Simulation summary

r2SCAN+rVV10 with HSE06 band edges predicts that an Al monovacancy in ordered AlSb0.5As0.5 (I-42d, #122) (remark: further charges may be stable) has a transition level above valence band (-2/-3) of 1.40 eV and a transition level below conduction band (-2/-3) of 0.43 eV.
DFT (r2SCAN) gives a neutral P-on-Al antisite (site 5 of 5) in Al5InN5P (P3m1, #156) (48-atom supercell) a density of states within about 0.4 eV of the Fermi level of 0.050 states/eV per atom.
HSE06+D3 gives hydrogen (Pa-3, #205) (at 3 GPa) (remark: doubtful: two programs disagree under rVV10) a lowest optical phonon at the zone centre (negative if imaginary) of 125.2 cm⁻¹.
DFT (r2SCAN) gives Ti2Y2KO5S2 (P4/mmm, #123) a mean field temperature of 596 K, a Curie Weiss temperature of 596 K and a magnon bandwidth of 1190 meV.
DFT (r2SCAN) predicts that CoMn2Ge (Imm2, #44) has a field gradient Vzz (Co) of -3.18 ×10²¹ V/m², a field gradient's asymmetry (Co) of 0.61, a quadrupole coupling size (Co) of 32.3 MHz, a highest NQR line (Co) of 6.65 MHz, a field gradient Vzz (Ge) of 2.60 ×10²¹ V/m² and a field gradient's asymmetry (Ge) of 0.56.
DFT (r2SCAN) gives InAg12Mg3 (P4/mmm, #123) a resistivity times mean free path along worst axis of 11.9 ×10⁻¹⁶ Ω m².
DFT (r2SCAN) gives Na5GeAs3 (P21/c) an electrons per atom (filled shells, Ge 4s) of 1.3, a band centre from the valence band top (filled shells, Ge 4s) of -8.94 eV, an electrons per atom (filled shells, Ge 4p) of 2.5, an electrons per atom (filled shells, As 4s) of 1.7, a band centre from the valence band top (filled shells, As 4s) of -9.67 eV and an electrons per atom (filled shells, As 4p) of 4.3.
DFT (r2SCAN) gives Au6AgSr2Ge (C2/m, #12) a computed band gap of 0.00 eV.